At the r2SCAN level, MnPdGe [Pnma, orthorhombic] shows a nearest-neighbour Pd–Ge distance of 2.46 Å and a nearest-neighbour Mn–Ge distance of 2.67 Å.
According to r2SCAN+U, Ca3PuTi4O12 [Pm, monoclinic] has a nearest-neighbour Ti–O distance of 1.95 Å, a nearest-neighbour Ca–O distance of 2.34 Å and a nearest-neighbour Pu–O distance of 2.36 Å.
At the r2SCAN+rVV10 level, NaTl2YCl6 [P2_1/c, monoclinic] shows a nearest-neighbour Y–Cl distance of 2.63 Å, a nearest-neighbour Na–Cl distance of 2.72 Å and a nearest-neighbour Tl–Cl distance of 3.17 Å.
According to r2SCAN+U, Ra2UO4 [Pbam] has a nearest-neighbour U–O distance of 2.18 Å and a nearest-neighbour Ra–O distance of 2.76 Å.
According to r2SCAN+rVV10, C2H6N4NaO4P [C2/c, monoclinic] has a nearest-neighbour N–H distance of 1.01 Å, a nearest-neighbour C–O distance of 1.25 Å, a nearest-neighbour P–O distance of 1.49 Å and a nearest-neighbour Na–O distance of 2.29 Å.
At the r2SCAN level, Sc5As4Te [Immm, orthorhombic] shows a nearest-neighbour Sc–As distance of 2.65 Å and a nearest-neighbour Sc–Te distance of 2.79 Å.
According to r2SCAN+rVV10, RbGa(NH2)4 [P4/n] has a nearest-neighbour N–H distance of 1.02 Å, a nearest-neighbour Ga–N distance of 1.92 Å and a nearest-neighbour Rb–N distance of 3.16 Å.
According to r2SCAN+U, Co2ScSbO6 [R3, rhombohedral] has a nearest-neighbour Sb–O distance of 1.97 Å, a nearest-neighbour Co–O distance of 2.03 Å and a nearest-neighbour Sc–O distance of 2.05 Å.
According to r2SCAN+rVV10, Tl2HoInI6 [R3, rhombohedral] has a nearest-neighbour Ho–I distance of 3.00 Å, a nearest-neighbour In–I distance of 3.34 Å and a nearest-neighbour Tl–I distance of 3.46 Å.
At the r2SCAN+rVV10 level, CsSmSnS3 [P2_1/m, monoclinic] shows a nearest-neighbour Sn–S distance of 2.51 Å, a nearest-neighbour Sm–S distance of 2.74 Å and a nearest-neighbour Cs–S distance of 3.48 Å.
At the r2SCAN level, CsRbIn2Pb2 [P4mm, tetragonal] shows a nearest-neighbour In–Pb distance of 3.12 Å, a nearest-neighbour Rb–Pb distance of 3.74 Å and a nearest-neighbour Cs–Pb distance of 3.81 Å.
At the r2SCAN+rVV10 level, C24H32N6NiO12 [P-1, triclinic] shows a nearest-neighbour Ni–O distance of 2.03 Å.
At the r2SCAN level, Ni3Te2 [Ibam, orthorhombic] shows a nearest-neighbour Ni–Te distance of 2.50 Å.
According to r2SCAN, Fr2AgIrF6 [Fm-3m] has a nearest-neighbour Ir–F distance of 2.03 Å, a nearest-neighbour Ag–F distance of 2.46 Å and a nearest-neighbour Fr–F distance of 3.19 Å.
At the r2SCAN level, Ca7SnGe2N2 [Cmmm] shows a nearest-neighbour Ca–N distance of 2.26 Å, a Ge–Ge nearest-neighbor distance of 2.92 Å and a nearest-neighbour Ca–Sn distance of 3.35 Å.
At the r2SCAN level, SrAg2Au [Cmcm] shows an Ag–Ag nearest-neighbor distance of 2.83 Å, a nearest-neighbour Ag–Au distance of 2.87 Å and a nearest-neighbour Sr–Au distance of 3.11 Å.
According to r2SCAN, Sr6AlSi2 [C2/m, monoclinic] has a Si–Si nearest-neighbor distance of 2.41 Å, a nearest-neighbour Al–Si distance of 2.74 Å, a nearest-neighbour Sr–Si distance of 3.12 Å and a nearest-neighbour Sr–Al distance of 3.38 Å.
At the r2SCAN level, Y16Mg3Ir4Al [R3m, rhombohedral] shows a nearest-neighbour Y–Ir distance of 2.81 Å, a Mg–Mg nearest-neighbor distance of 3.03 Å, a nearest-neighbour Mg–Al distance of 3.06 Å, a nearest-neighbour Y–Al distance of 3.23 Å and a nearest-neighbour Y–Mg distance of 3.36 Å.
At the r2SCAN+U level, Mn6OF11 [Cm] shows a nearest-neighbour Mn–O distance of 1.81 Å and a nearest-neighbour Mn–F distance of 2.01 Å.
According to r2SCAN, La9Ru2Ir4 [P-3c1, trigonal] has a nearest-neighbour La–Ru distance of 2.83 Å and a nearest-neighbour La–Ir distance of 2.89 Å.
According to r2SCAN, Pb2CdNpO6 [P2_1/c, monoclinic] has a nearest-neighbour Np–O distance of 1.99 Å, a nearest-neighbour Cd–O distance of 2.28 Å and a nearest-neighbour Pb–O distance of 2.40 Å.
At the r2SCAN level, Ti3AlC4 [Pm-3m] shows a nearest-neighbour Al–C distance of 2.16 Å and a nearest-neighbour Ti–C distance of 2.16 Å.
At the r2SCAN level, Ba3CdTa2O9 [P-3m1, trigonal] shows a nearest-neighbour Ta–O distance of 1.92 Å, a nearest-neighbour Cd–O distance of 2.25 Å and a nearest-neighbour Ba–O distance of 2.91 Å.
At the r2SCAN level, Tb3ONSe2 [C2/m, monoclinic] shows a nearest-neighbour Tb–N distance of 2.17 Å, a nearest-neighbour Tb–O distance of 2.28 Å and a nearest-neighbour Tb–Se distance of 2.84 Å.
According to r2SCAN, NaLi2MnH6 [R3, rhombohedral] has a nearest-neighbour Mn–H distance of 1.62 Å, a nearest-neighbour Li–H distance of 1.91 Å and a nearest-neighbour Na–H distance of 2.15 Å.
According to r2SCAN, K4Nb2Si8O23 [P-1, triclinic] has a nearest-neighbour Si–O distance of 1.58 Å, a nearest-neighbour Nb–O distance of 1.77 Å and a nearest-neighbour K–O distance of 2.72 Å.
According to r2SCAN+rVV10, ordered Ta0.25Nb0.75Se2 [Pm, monoclinic] has a nearest-neighbour Ta–Se distance of 2.59 Å and a nearest-neighbour Nb–Se distance of 2.60 Å.
According to r2SCAN+rVV10, stannite Ag2CdGeSe4 [I-42m] has a nearest-neighbour Ge–Se distance of 2.38 Å, a nearest-neighbour Ag–Se distance of 2.62 Å and a nearest-neighbour Cd–Se distance of 2.67 Å.
At the r2SCAN level, LaPtAuIn2 [P4/nmm, tetragonal] shows a nearest-neighbour Pt–In distance of 2.61 Å, a nearest-neighbour Au–In distance of 2.74 Å and a nearest-neighbour La–Pt distance of 3.46 Å.
According to r2SCAN, Mg5RhCu4 [P4/mmm, tetragonal] has a nearest-neighbour Mg–Rh distance of 2.66 Å and a nearest-neighbour Mg–Cu distance of 2.70 Å.
According to r2SCAN, MnNi3Zn2 [P4/mmm, tetragonal] has a nearest-neighbour Ni–Zn distance of 2.48 Å and a nearest-neighbour Mn–Ni distance of 2.50 Å.
According to r2SCAN+rVV10, Pu2OBr3 [C2/m, monoclinic] has a nearest-neighbour Pu–O distance of 2.33 Å and a nearest-neighbour Pu–Br distance of 2.98 Å.